First-principles data

## columbite-type MgV2O6 in Pbcn, Ni on Mg's site, in the growth that favours it most
r2SCAN with HSE06 band edges results
remark: further charges may be stable
formation energy ΔE_f with the Fermi level at the center of the bandgap: 0.10 eV

## zircon scandium orthovanadate, vanadium-on-scandium antisite, in the growth that favours it most
r2SCAN with HSE06 band edges results
remark: further charges may be stable
formation energy ΔE_f with the Fermi level at the center of the bandgap: 0.77 eV

## ordered Ga0.25Al0.75N in #6, nitrogen interstitial (N_i), in the growth that favours it most
r2SCAN with HSE06 band edges results
formation energy ΔE_f with the Fermi level at the center of the bandgap: 5.73 eV

## Ag2ZnGeSe4 in #82, hydrogen interstitial defect (H_i), in the growth that favours it most
r2SCAN with HSE06 band edges results
formation energy ΔE_f with the Fermi level at the center of the bandgap: 1.36 eV

## diamond-cubic germanium, chlorine interstitial defect (Cl_i), in the growth that favours it most
r2SCAN with HSE06 band edges results
formation energy ΔE_f with the Fermi level at the center of the bandgap: 3.14 eV

## SrCuSeF in #129, magnesium dopant on a copper site (MgCu), in the growth that favours it most
r2SCAN with HSE06 band edges results
formation energy ΔE_f with the Fermi level at the center of the bandgap: 1.96 eV